monoclinic GeAs | r²SCAN+D4 | density 5.14 g/cm³ | energy above competing phases -12 meV/atom [experiment: density 5.37 g/cm³ (SiAs type, directly measured density)]
Ge2Se3Cl2 in Imm2 | DD-RSH-CAM with spin-orbit coupling | calculated band gap 2.81 eV
CuCo3S4 in I-42m | r²SCAN | density 4.41 g/cm³ | cohesive energy 4.19 eV/atom | states at Fermi level 0.426 per eV per atom
B4PAsSb2 in I-42m | WC | electron effective mass 0.29 m_e
CsPd5TlTe2 in P-6m2 | r²SCAN+rVV10 | calculated band gap 0.00 eV
D022 NbAl3 in I4/mmm, -1% uniaxial strain along [110] | PET-MAD-S 1.6 (machine-learned potential) | lowest optical phonon at the zone centre (negative if imaginary) 183.2 cm⁻¹
InGa2PAs2 in P3m1, +3% uniaxial strain along [11-20], other dimensions held | PBE (remark: without LO-TO splitting) | highest zone-center phonon 305 cm-1
MgZn2O3 in I-4m2 | RPBE+D3 | electron effective mass 0.23 m_e